Calculated properties

With r2SCAN shifted to the HSE06 gap, we obtain for monoclinic AgCs₂F₈ [C2/m] a n (E ∥ b, λ = 589 nm) of 1.04, a refractive index at 25° from [001] at a wavelength of 589 nm of 1.29 and a refractive index at 589 nm for light polarized at 41° to a of 2.51. With r2SCAN shifted to the HSE06 gap + SOC, we obtain for tetragonal BiCa₄Te₂I [I4/mmm] an index of refraction at 589 nm for light polarized perpendicular to the c-axis of 2.96 and a n (E ∥ c, λ = 589 nm) of 2.91. Calculations on triclinic Sr₂HF₁₀P [P-1] with r2SCAN shifted to the HSE06 gap yield a refractive index at 589 nm for light polarized at 32° to b of 1.40, a refractive index at 589 nm for light polarized at 49° to a of 1.42 and a refractive index at 28° from [001] at a wavelength of 589 nm of 1.43. With r2SCAN+U shifted to the HSE06 gap, we obtain for NiSb2F8 [C2/c] a n (E ∥ b, λ = 589 nm) of 1.57, a refractive index at 6° from [001] at a wavelength of 589 nm of 1.57 and a n (λ = 589 nm, E nearly ⊥ bc) of 1.60. With r2SCAN shifted to the HSE06 gap, we obtain for monoclinic YNaSiS₄ [P2₁] a refractive index along c* at a wavelength of 589 nm of 2.22, a n (E ∥ b, λ = 589 nm) of 2.26 and a refractive index for 589 nm light polarised parallel to the a-axis of 2.32. With r2SCAN+rVV10 shifted to the HSE06 gap, we obtain for monoclinic YTmTl₂Se₄ [P2/m] a n (E ∥ b, λ = 589 nm) of 2.90, a refractive index for 589 nm light polarised parallel to the a-axis of 2.91 and a refractive index along c* at a wavelength of 589 nm of 3.05. Calculations on Li2NiSn3O8 [R-3m] with r2SCAN+U shifted to the HSE06 gap yield an index of refraction at 589 nm for light polarized perpendicular to the c-axis of 1.89 and a n (E ∥ c, λ = 589 nm) of 1.87. Calculations on Ba5RhBr5 [C2/m] with r2SCAN+rVV10 shifted to the HSE06 gap yield a refractive index at 589 nm for light polarized at 3° to b of 2.00, a refractive index at 38° from [001] at a wavelength of 589 nm of 2.27 and a refractive index at 589 nm for light polarized at 20° to a of 2.51. Calculations on C12H18F4O6 [P21212] with r2SCAN+rVV10 shifted to the HSE06 gap yield a refractive index for 589 nm light polarised parallel to the a-axis of 1.54, a n (E ∥ b, λ = 589 nm) of 1.52 and a n (E ∥ c, λ = 589 nm) of 1.54. With r2SCAN shifted to the HSE06 gap, we obtain for monoclinic AlCuAg₂F₆ [C2/m] an index of refraction for 589 nm light polarized perpendicular to the bc-plane of 1.68, a n (E ∥ b, λ = 589 nm) of 1.79 and a n (E ∥ c, λ = 589 nm) of 2.02. Calculations on monoclinic C₅H₄O₂N₂ [P2₁] with r2SCAN+rVV10 shifted to the HSE06 gap yield a refractive index at 589 nm for light polarized at 28° to a of 1.48, a refractive index at 24° from [001] at a wavelength of 589 nm of 1.93 and a n (E ∥ b, λ = 589 nm) of 1.94. Calculations on monoclinic NpY₂Na₂S₆ [C2/m] with r2SCAN+rVV10 shifted to the HSE06 gap yield a refractive index along c* at a wavelength of 589 nm of 2.14, a refractive index for 589 nm light polarised parallel to the a-axis of 2.33 and a n (E ∥ b, λ = 589 nm) of 2.33. Calculations on tetragonal V₂ThSrO₈ [I-4m2] with r2SCAN shifted to the HSE06 gap yield an index of refraction at 589 nm for light polarized perpendicular to the c-axis of 1.99 and a n (E ∥ c, λ = 589 nm) of 2.17. With r2SCAN+rVV10 shifted to the HSE06 gap, we obtain for Tl3OF [P21/m] a n (λ = 589 nm, E nearly ⊥ bc) of 3.02, a n (E ∥ b, λ = 589 nm) of 3.10 and a refractive index at 4° from [001] at a wavelength of 589 nm of 3.48. With r2SCAN+U shifted to the HSE06 gap, we obtain for SrCmVO4 [Aem2] a refractive index for 589 nm light polarised parallel to the a-axis of 2.49, a n (E ∥ b, λ = 589 nm) of 2.41 and a n (E ∥ c, λ = 589 nm) of 2.15. Calculations on orthorhombic NpNa₂RbO₅ [Immm] with r2SCAN shifted to the HSE06 gap + SOC yield a refractive index for 589 nm light polarised parallel to the a-axis of 1.92, a n (E ∥ b, λ = 589 nm) of 1.93 and a n (E ∥ c, λ = 589 nm) of 1.94. Calculations on GaAlBr4 [Pnna] with r2SCAN+rVV10 shifted to the HSE06 gap yield a refractive index for 589 nm light polarised parallel to the a-axis of 2.05, a n (E ∥ b, λ = 589 nm) of 2.02 and a n (E ∥ c, λ = 589 nm) of 2.01. With r2SCAN+rVV10 shifted to the HSE06 gap, we obtain for monoclinic PaKCs₂S₄ [P2/m] a refractive index at 589 nm for light polarized at 48° to a of 2.07, a n (E ∥ b, λ = 589 nm) of 2.24 and a refractive index at 31° from [001] at a wavelength of 589 nm of 2.30. With r2SCAN shifted to the HSE06 gap, we obtain for trigonal LuLi₃Sb₂ [P-3m1] an index of refraction at 589 nm for light polarized perpendicular to the c-axis of 5.91 and a n (E ∥ c, λ = 589 nm) of 3.66. With r2SCAN shifted to the HSE06 gap, we obtain for Dy4Zr3O12 [P-1] a refractive index at 42° from [001] at a wavelength of 589 nm of 2.00, a refractive index at 589 nm for light polarized at 44° to b of 2.03 and a refractive index at 589 nm for light polarized at 46° to b of 2.04. Calculations on tetragonal Sr₄PS₂Cl [I4/mmm] with r2SCAN+rVV10 shifted to the HSE06 gap yield an index of refraction at 589 nm for light polarized perpendicular to the c-axis of 2.47 and a n (E ∥ c, λ = 589 nm) of 2.58. Calculations on orthorhombic PdRb₂P₂ [Cmcm] with r2SCAN+rVV10 shifted to the HSE06 gap yield a refractive index for 589 nm light polarised parallel to the a-axis of 2.67, a n (E ∥ b, λ = 589 nm) of 3.52 and a n (E ∥ c, λ = 589 nm) of 3.90. Calculations on rhombohedral WY₆O₁₂ [R-3] with r2SCAN shifted to the HSE06 gap yield an index of refraction at 589 nm for light polarized perpendicular to the c-axis of 2.07 and a n (E ∥ c, λ = 589 nm) of 2.02. With r2SCAN+U shifted to the HSE06 gap, we obtain for FeHfTaO6 [P42nm] an index of refraction at 589 nm for light polarized perpendicular to the c-axis of 2.20 and a n (E ∥ c, λ = 589 nm) of 2.31. With r2SCAN shifted to the HSE06 gap, we obtain for orthorhombic RhGaMgO₄ [Imma] a refractive index for 589 nm light polarised parallel to the a-axis of 2.17, a n (E ∥ b, λ = 589 nm) of 2.19 and a n (E ∥ c, λ = 589 nm) of 2.15. With r2SCAN shifted to the HSE06 gap, we obtain for monoclinic ordered Sc₂Se₀.₅S₂.₅ [C2/m] a refractive index at 28° from [001] at a wavelength of 589 nm of 2.76, a n (E ∥ b, λ = 589 nm) of 2.95 and a refractive index at 589 nm for light polarized at 13° to a of 3.02. Calculations on rhombohedral BiTlNaRb [R3m] with r2SCAN+rVV10 shifted to the HSE06 gap yield an index of refraction at 589 nm for light polarized perpendicular to the c-axis of 4.36 and a n (E ∥ c, λ = 589 nm) of 3.41. Calculations on (N2H5)2(C2N8) [P-1] with r2SCAN+rVV10 shifted to the HSE06 gap yield a n (λ = 589 nm, E nearly ⊥ bc) of 1.52, a refractive index at 33° from [001] at a wavelength of 589 nm of 1.79 and a refractive index at 589 nm for light polarized at 47° to b of 1.86. Calculations on CeHoH2I4 [P-6m2] with r2SCAN+rVV10 shifted to the HSE06 gap yield an index of refraction at 589 nm for light polarized perpendicular to the c-axis of 2.16 and a n (E ∥ c, λ = 589 nm) of 2.12. Calculations on orthorhombic SrCuCmSe₃ [Cmcm] with r2SCAN+rVV10 shifted to the HSE06 gap yield a refractive index for 589 nm light polarised parallel to the a-axis of 2.90, a n (E ∥ b, λ = 589 nm) of 2.80 and a n (E ∥ c, λ = 589 nm) of 2.92. With r2SCAN+rVV10 shifted to the HSE06 gap, we obtain for K3Y2ScSe6 [C2/m] a refractive index along c* at a wavelength of 589 nm of 2.33, a n (E ∥ b, λ = 589 nm) of 2.52 and a refractive index for 589 nm light polarised parallel to the a-axis of 2.52. With r2SCAN+rVV10 shifted to the HSE06 gap, we obtain for Cs2LiErBr6 [R-3m] an index of refraction at 589 nm for light polarized perpendicular to the c-axis of 1.83 and a n (E ∥ c, λ = 589 nm) of 1.84.